formula & space group & system & functional & Seebeck coefficient at 300 K (doping 1e+18 per cm³) [μV/K] & Seebeck coefficient at 300 K (doping 1e+19 per cm³) [μV/K] & Seebeck coefficient at 300 K (doping 1e+20 per cm³) [μV/K] & Seebeck coefficient at 300 K (doping 1e+21 per cm³) [μV/K] \\
\hline
Ba$_3$CaO$_4$ & Amm2 & electron carriers & r2SCAN + spin-orbit coupling & -469 & -275 & -112 & -49 \\